1. tetragonal Fe4N3 [I4/mmm, no. 139]: r2SCAN (remark: doubtful: it includes the strain energy of another functional's geometry) E_form 0.1 eV/atom
2. Sc4RuAg3 [P4/mmm]: HSE06 theoretical E_gap 0.0 eV
3. tetragonal Ti3Pt4Bi2Sb2 [I-42m, no. 121]: r2SCAN NN Pt–Sb separation 2.63 Å, NN Ti–Pt separation 2.64 Å, NN Pt–Bi separation 2.79 Å
4. (11-20) rhombohedral CdAl4Sb4S surface [R3m, no. 160]: r2SCAN+rVV10 surface IP 5.2 eV
5. tetragonal Rb3Mn2Br7 [I4/mmm, no. 139]: r2SCAN+U+rVV10 energy above the ground-state hull 11 meV per atom, density ρ 3.96 g/cm^3
6. orthorhombic PtGeTe [Pca21, no. 29]: r2SCAN-L (remark: doubtful: it includes the strain energy of another functional's geometry) E_form -0.4 eV/atom
7. monoclinic FePtNi [C2, no. 5]: r2SCAN lattice parameter a 4.554 Å, b 7.845 Å, unit-cell parameter c 4.603 Å, density ρ 13.38 g/cm^3, avg. NN distance r_NN 2.561 Å, interaxial angle β in the conventional cell 110.8 °
8. tetragonal SrCuAuP [P4/nmm, no. 129]: r2SCAN ρλ product along the least favorable axis 98.7 ×10⁻¹⁶ Ω m²
9. rhombohedral ZrTa(PO4)3 [R3c, no. 161]: r2SCAN 1D u_rms(Zr) at 298 K 0.069 Å, 1D u_rms(Ta) at 298 K 0.063 Å, 1D u_rms(P) at 298 K 0.075 Å, 1D u_rms(O) at 298 K 0.121 Å
10. C12H6N4 [C2/c]: r2SCAN+rVV10 conduction-band effective mass 2.90 m0
11. cubic ordered In0.875Al0.125As [F-43m, no. 216], inner-shell 3d5/2 electrons of As atoms: HSE06 VBM-referenced binding energy (BE) 39.75 eV
12. monoclinic C8H24Cl2N2Si4 [P21/c, no. 14]: r2SCAN+rVV10 V/N 11 Å³/atom
13. orthorhombic Ti4NbAl [Cmcm, no. 63]: r2SCAN shortest Ti–Ti distance 2.65 Å, NN Nb–Al separation 2.77 Å
14. stoiberite (Cu5V2O10): r2SCAN energy above the ground-state hull 14 meV per atom, atomisation energy per atom 4.85 eV/atom, density ρ 4.83 g/cm^3; vs observed: density = 5 g/cm³ (stoiberite, synthetic, specific gravity)
15. tetragonal Rh3Ir2Cu [P4/mmm, no. 123]: r2SCAN NN Rh–Cu separation 2.63 Å, NN Rh–Ir separation 2.66 Å, shortest Rh–Rh distance 2.70 Å
16. monoclinic Mg2Sn3O8 [C2/m, no. 12]: r2SCAN electron DOS mass m_de 0.32 m0, conduction-band effective DOS at 300 K 4.6e+18 per cm³, spacing of the two lowest CBs 3.80 eV, m_h 2.7 m0, hole density-of-states effective mass 12 m0, effective valence band density of states (300 K) 1e+21 per cm³
17. orthorhombic Ga2TaSbO8 [Cmmm, no. 65], positive charge carriers (holes): r2SCAN+SOC thermopower S with 1e+18 carriers/cm³ at 600 K 652 μV/K, thermopower S with 1e+19 carriers/cm³ at 600 K 454 μV/K, thermopower S with 1e+20 carriers/cm³ at 600 K 261 μV/K, thermopower S with 1e+21 carriers/cm³ at 600 K 106 μV/K
18. ZnMn4Se8 [F-43m]: r2SCAN zinc 3d occupation number per atom 10, normalized first moment of the occupied Zn 3d projected density of states about E_F -7.21 eV, manganese 3d occupation number per atom 5.3, normalized first moment of the occupied Mn 3d projected density of states about E_F -3.60 eV, selenium 4p occupation number per atom 4.7, normalized first moment of the occupied Se 4p projected density of states about E_F -3.13 eV
19. germanium (Ge), complex of the H interstitial and In at a substitutional site (H(i)–In(Ge)): HSE06 binding energy E_b for In(Ge)[−1] + H(i)[+1] -> (In(Ge)-H(i))[0] (positive = bound) 0.66 eV
20. orthorhombic V4AuAl3 [Immm, no. 71]: r2SCAN density of states at the Fermi level 0.57 per eV per atom
21. rhombohedral Rb4LaCe3S8 [R-3m, no. 166]: r2SCAN+rVV10 average net Bader charge per Rb atom 0.80 e, average net Bader charge per La atom 1.92 e, average net Bader charge per Ce atom 1.89 e, average net Bader charge per S atom -1.35 e
22. cubic Ba2MgSeO6 [Fm-3m, no. 225], neutral Mg vacancy defect (Vac(Mg)), 40 atoms per supercell, pure elements as reference: PBEsol (remark: doubtful) formation enthalpy 6.5 eV
23. monoclinic Sc3IBr7 [Cm, no. 8]: r2SCAN+rVV10 theoretical VBM-to-CBM gap of the insulating spin channel 3.14 eV
24. Ca2YPt9 [C2/m], Hf substituting for Ca, 1 in 6: HSE06 density of states N(E) averaged over approximately E_F ± 0.4 eV 0.522 states/eV per atom